Calculated properties

crystal; space group; case; theory; result
SnZr₃STe₇; P3m1; under biaxial strain of -3.6% in the (0001) plane, other dimensions fixed; r2SCAN+rVV10; lowest ω_opt(Γ) (< 0 if imaginary) 15.83 cm^-1
KInO2; Pna21; -; MACE-MPA-0+D3(BJ) (machine-learned potential); lowest ω_opt(Γ) (< 0 if imaginary) 73.58 cm^-1
CdZn3Te4; Pm; on the lattice of MgZn3Te4; PBEsol; lowest ω_opt(Γ) (< 0 if imaginary) 30.04 cm^-1
A15 iron; -; under biaxial strain of +2.4% in the (001) plane, other dimensions fixed; MACE-MPA-0 (machine-learned potential); lowest ω_opt(Γ) (< 0 if imaginary) 122.4 cm^-1
Ag₂ZnGeS₂Te₂; Fmm2; cell parameters taken from Ag₂ZnSnS₂Te₂; PBEsol; lowest ω_opt(Γ) (< 0 if imaginary) 38.29 cm^-1
beta-cristobalite silica; I-42d; -; PBEsol; lowest ω_opt(Γ) (< 0 if imaginary) 130.7 cm^-1
CuAl; P4/mmm; -; PBEsol; lowest ω_opt(Γ) (< 0 if imaginary) 240.9 cm^-1
Ga₄N₃As; P3m1; under uniaxial strain of -3% in the [1-100] direction; PET-MAD-S 1.6 (machine-learned potential); lowest ω_opt(Γ) (< 0 if imaginary) 63.43 cm^-1
Mo₂Co₃Cu; P-6m2; -; r2SCAN; lowest ω_opt(Γ) (< 0 if imaginary) 62.88 cm^-1
BaGaAlTe4; P4/nbm; -; PBEsol; lowest ω_opt(Γ) (< 0 if imaginary) 27.57 cm^-1
SrMgZnGa₂; I-4m2; under an applied pressure of 3 GPa; PET-OMat-S (machine-learned potential); lowest ω_opt(Γ) (< 0 if imaginary) 90.76 cm^-1
MgIn₃O; Pm-3m; cell parameters taken from MgY₃O; r2SCAN; lowest ω_opt(Γ) (< 0 if imaginary) -138.7 cm^-1
Ta2NbRh9; P-3m1; -; r2SCAN; lowest ω_opt(Γ) (< 0 if imaginary) 97.65 cm^-1
Ga₇P₅Sb₂; R3m; -; PET-MAD-S 1.6 (machine-learned potential); lowest ω_opt(Γ) (< 0 if imaginary) 33.57 cm^-1
Ca₄PdS₆; R-3c; -; PBEsol; lowest ω_opt(Γ) (< 0 if imaginary) 39.52 cm^-1
Cs3NaMoWO8; P3m1; -; HSE06; lowest ω_opt(Γ) (< 0 if imaginary) 27.01 cm^-1
BeAg2SiTe4; I-4; -; r2SCAN; "lowest ω_opt(Γ) (< 0 if imaginary) 31.95 cm^-1; mean phonon thermal conductivity κ_ph at a temperature of 300 K 1.708 W/m·K; phonon thermal conductivity κ_ph in the plane normal to c at room temperature 1.778 W/m·K; c-axis lattice thermal conductivity at room temperature 1.569 W/m·K; mean κ_lat of the monoisotopic crystal at room temperature 1.720 W/m·K"
In2Ga2P2SbAs; P2; -; r2SCAN; lowest ω_opt(Γ) (< 0 if imaginary) 58.08 cm^-1
Cu₂SnCl₆; R3; +3% (0001) biaxial strain; rVV10; lowest ω_opt(Γ) (< 0 if imaginary) 61.26 cm^-1
Rb₃Al₂GaBi₃H₃; R3; under uniaxial strain of +1% in the [1-100] direction; HSE06; lowest ω_opt(Γ) (< 0 if imaginary) 45.53 cm^-1
AuAsTe4; C2/m; at 6 GPa; PET-OMat-S (machine-learned potential); lowest ω_opt(Γ) (< 0 if imaginary) 45.58 cm^-1
CaPt₃B; P4mm; -; r2SCAN; lowest ω_opt(Γ) (< 0 if imaginary) 91.83 cm^-1
NaHS; I4/m; +1.2% biaxial strain in the (001) plane; r2SCAN; "lowest ω_opt(Γ) (< 0 if imaginary) 38.58 cm^-1; orientationally averaged electronic relative permittivity ε_r,∞ 3.186; mean long-wavelength refractive index 1.785; birefringence Δn (n_e − n_o) -0.075"
PtRh; P-6m2; -; HISS; lowest ω_opt(Γ) (< 0 if imaginary) 20.08 cm^-1
Al₃InS₆; Cm; -; r2SCAN; "lowest ω_opt(Γ) (< 0 if imaginary) 59.72 cm^-1; orientationally averaged electronic relative permittivity ε_r,∞ 4.115; mean long-wavelength refractive index 2.029"
CrNi₂; Immm; cell parameters taken from MoNi₂; HSE06; lowest ω_opt(Γ) (< 0 if imaginary) 140.1 cm^-1
In3Ga4P6As; R3m; -1.5% biaxial strain in the (0001) plane; MACE-MPA-0+D3(BJ) (machine-learned potential); lowest ω_opt(Γ) (< 0 if imaginary) 31.79 cm^-1
Cs₂TlCl₃; Immm; +1.5% (001) biaxial strain; PBEsol; lowest ω_opt(Γ) (< 0 if imaginary) -56.40 cm^-1
Sc₂PdCuAl₄; Amm2; -; HSE06; lowest ω_opt(Γ) (< 0 if imaginary) 127.1 cm^-1
Ba₃SrTa₂O₉; P-3m1; -1.2% (10-10) biaxial strain; PET-OMat-S (machine-learned potential); lowest ω_opt(Γ) (< 0 if imaginary) -90.17 cm^-1
TaCo₂Al; Fm-3m; -; HSE06; lowest ω_opt(Γ) (< 0 if imaginary) 196.2 cm^-1
Sc₃Au; Pm-3n; -; PET-OMat-S (machine-learned potential); lowest ω_opt(Γ) (< 0 if imaginary) -28.11 cm^-1